First-principles data

## chalcocyanite (CuSO4)
MACE-MPA-0 (a learned potential that was trained on PBE), at its own relaxed structure and not DFT's results
unit cell volume: 293.3 Å³
number of formula units Z: 4

## YGaSe3 (R3m)
r2SCAN+rVV10 results
unit cell volume (hexagonal axes): 394.9 Å³
number of formula units Z: 3
volume per atom: 26.33 Å³

## GaSc3N4 (Pmmm, #47)
rev-vdW-DF2 results
cell volume: 87.78 Å³
number of atoms in the cell: 8

## SnFe3 (Immm, #71)
MACE-MPA-0 (machine-learned potential) results
unit cell volume: 109.3 Å³
number of formula units Z: 2